Ir2Cu2Ni (space group R-3m)
functional: PBEsol+DMFT
Sommerfeld coefficient γ: 14.345 mJ/(mol K²)